Si$_{3}$P$_{2}$ in P2$_{1}$/m was studied in DFT-r2SCAN, where its formation enthalpy equals -0.08 eV/atom.
Within DFT-r2SCAN, Na$_{3}$Bi$_{2}$(PO$_{4}$)$_{3}$ in P6$_{3}$/m is found to have a formation enthalpy of -2.17 eV/atom.